Calculated properties

AlGa2La3 [P4/mmm, no. 123] by r2SCAN => shear modulus of elasticity 31.1 GPa, modulus of elasticity in tension 78.4 GPa, Poisson's ratio ν 0.26, volumetric mass density 5.95 g/cm³, inverse volume compressibility 54.8 GPa, universal anisotropic index 1.4